Calculated properties

| Crystal | Space group | System | Method | Remark | Result |
|---|---|---|---|---|---|
| L10 TiAl | - | strained +2.4% in shear between [001] and [110] | PET-OMAD-S (machine-learned potential) | without LO-TO splitting | top zone-centre optical mode 312 cm⁻¹ |
| Sr<sub>2</sub>Au | Fm-3m | - | r²SCAN | - | E<sub>form</sub> -0.53 eV atom⁻¹ |
| Pb<sub>2</sub>Se<sub>5</sub> | P1 | - | r²SCAN+rVV10 | - | rate of change of the band gap with pressure -18.7 meV/GPa; theoretical change in band gap per unit volumetric strain 0.56 eV; theoretical direct band gap deformation potential ∂E<sub>g</sub>,dir/∂ln V 1.86 eV; B 29.8 GPa |
| MgRhCu<sub>4</sub> | F-43m | - | r²SCAN | - | main component V<sub>zz</sub> of the EFG tensor at Mg 0.00 ×10²¹ V/m²; main component V<sub>zz</sub> of the EFG tensor at Rh 0.00 ×10²¹ V/m²; main component V<sub>zz</sub> of the EFG tensor at Cu -1.62 ×10²¹ V/m²; (V<sub>xx</sub> − V<sub>yy</sub>)/V<sub>zz</sub> at the Cu site 0.00; magnitude of the Cu quadrupole coupling constant 8.63 MHz; highest Cu NQR frequency 4.32 MHz |
| Sr<sub>2</sub>NiPt<sub>3</sub>Sn<sub>4</sub> | P-4m2 | - | r²SCAN | - | E<sub>form</sub> -0.74 eV atom⁻¹ |
| Ag2ZnAlS4 | I-4, No. 82 | - | r²SCAN | - | absorption cross section per particle volume (C<sub>abs</sub>/V) for a small sphere immersed in water, 400 to 700 nm 3.2 μm²/μm³; absorption cross section per particle volume (C<sub>abs</sub>/V) for a small sphere immersed in water, 700 to 1350 nm 13 μm²/μm³ |
| NiIrAs<sub>6</sub> | C2/m | - | r²SCAN | - | atomic volume 18.8 Å³ per atom |
| SrPt<sub>2</sub>ZnGa<sub>2</sub> | P-3m1 | - | r²SCAN | - | E<sub>form</sub> -0.78 eV atom⁻¹ |
| NbGaGe (110) surface | Fdd2 | - | RPBE | - | RPBE-calculated hydrogen adsorption energy ΔE_H* -0.30 eV; RPBE-calculated nitrogen adsorption energy ΔE_N* -0.88 eV; ΔE_H* − ΔE_N* (RPBE) 0.59 eV |
| K<sub>2</sub>ErBiSe<sub>4</sub> | P2/m | - | r²SCAN+rVV10 | - | energy offset between the first and second valence bands 0.29 eV |
| Sc<sub>2</sub>NiZn | Cmmm | - | PET-OMat-S (machine-learned potential) | - | atomic volume 17.3 Å³ per atom |
| CuScS<sub>2</sub>(11-20)/BaSnO<sub>3</sub>(110) interface | - | - | r²SCAN+rVV10 with HSE06 band edges | - | valence band offset (film relative to the substrate) 2.66 eV; conduction band offset (film relative to the substrate) 1.92 eV |
| Y<sub>2</sub>PtGa | P4/mmm | - | r²SCAN | - | Y 4d PDOS at E<sub>F</sub> (states/eV/Y atom) 0.44; Pt 5d PDOS at E<sub>F</sub> (states/eV/Pt atom) 0.20; Ga 4s PDOS at E<sub>F</sub> (states/eV/Ga atom) 0.041; Ga 4p PDOS at E<sub>F</sub> (states/eV/Ga atom) 0.36 |
| TlAgIn2Cl8 | R-3 | - | r²SCAN+rVV10 | - | barycentre of the filled part of the In 5s band referenced to the valence band edge E<sub>v</sub> -7.03 eV; 5p orbital population per In atom (occupied states) 1.4; 3p orbital population per Cl atom (occupied states) 5.4; barycentre of the filled part of the Cl 3p band referenced to the valence band edge E<sub>v</sub> -2.30 eV |
| Ba2GaF8 | P-1 | - | r²SCAN | - | elastic modulus c<sub>24</sub> 11.3 GPa; elastic modulus c<sub>25</sub> -2.6 GPa; elastic modulus c<sub>26</sub> -3.4 GPa; elastic modulus c<sub>34</sub> -6.5 GPa; elastic modulus c<sub>35</sub> -4.2 GPa; elastic modulus c<sub>36</sub> 8.4 GPa |
| SrMnS2 | P21/c | - | r²SCAN | - | rate of change of the band gap with pressure -74.1 meV/GPa; theoretical change in band gap per unit volumetric strain 3.79 eV; theoretical direct band gap deformation potential ∂E<sub>g</sub>,dir/∂ln V 3.79 eV; d ln M/d ln V 0.20; B 51.1 GPa |